DFT results

IrVO4 (P2_12_12), spin-restricted / r²SCAN+rVV10 / enthalpy of formation -1.8 eV per atom
SbBrCl2 (Pnma) / r²SCAN+rVV10 / enthalpy of formation -1.0 eV per atom
Mg2HgTe3 (I-4m2) / r²SCAN+rVV10 / enthalpy of formation -0.7 eV per atom
Sr2OTe (P3_121) / HSE06 hybrid DFT / enthalpy of formation -2.3 eV per atom
Ba2Ir2BBr2 (I4/mmm) / r²SCAN+rVV10 / enthalpy of formation -1.2 eV per atom
Cs6V2Br5F7 (P4/mmm) / r²SCAN+U / enthalpy of formation -2.6 eV per atom
Sn3SeS2 (P3) / r2SCAN meta-GGA / enthalpy of formation -0.4 eV per atom
TiMnCo3Ge (P3m1) / r2SCAN meta-GGA / enthalpy of formation -0.4 eV per atom
LaMgSn2 (P4/mmm) / r2SCAN meta-GGA / enthalpy of formation -0.6 eV per atom
LaIn2Sn (P4/mmm) / r2SCAN meta-GGA / enthalpy of formation -0.6 eV per atom
BaSc2Se4 (Pnma) / r²SCAN+rVV10 / enthalpy of formation -2.1 eV per atom
Mg6SbPN2 (I-42m) / r2SCAN meta-GGA / enthalpy of formation -0.8 eV per atom